According to r2SCAN+rVV10, a 2D form of monoclinic TaMoS3Te (P2/m, #10) (2 monolayers) has a cleaving energy of 0.4 J/m².

At the HSE06+D3 level, a 2D form of monoclinic HgPtCl6 (C2/m, #12) (3 monolayers) shows a cleaving energy of 0.2 J/m².

At the r2SCAN+rVV10 level, a 2D form of monoclinic SrGe2I6 (C2/m, #12) (2 monolayers) shows a cleaving energy of 0.2 J/m².

At the rVV10 level, a sheet of VPtSe4 (C2/m) (2 layers) shows a cleaving energy of 0.5 J/m².